With HSE06, we obtain for CdInAsS [R3m] a theoretical bandgap energy of 0.9 eV.

With r2SCAN+U, we obtain for CuSbAsO₆ [C2/c] a theoretical bandgap energy of 1.9 eV.

Calculations on HfW₂O₈ [P-3m1] ((0001) in-plane biaxial strain of +2%, no out-of-plane cell relaxation) with r2SCAN+D3(BJ) yield a theoretical bandgap energy of 4.1 eV.

Calculations on Tl₂(SH)Cl [P2₁/m] with HSE06 yield a theoretical bandgap energy of 2.4 eV.

With HSE06, we obtain for C₁₂H₂₄N₂O₆S₂V [P1] a theoretical bandgap energy of 4.2 eV.

Calculations on Ta₂O₅ [Pmmn] ((001) in-plane biaxial strain of +4.5%, no out-of-plane cell relaxation) with DSH yield a theoretical bandgap energy of 4.3 eV. As measured, unstrained Ta2O5 (phase not stated) has a band gap of 3.9 eV.

Calculations on BaAg₂SiSe₄ [I222] with HSE06 yield a theoretical bandgap energy of 1.3 eV. In the lab, BaAg2SiSe4 (tetragonal, I-42m) shows a band gap of 1.83 eV.

Calculations on NiRu₂ [P-3m1] (in the NiCu₂ lattice) with LDA yield a theoretical bandgap energy of 0.0 eV.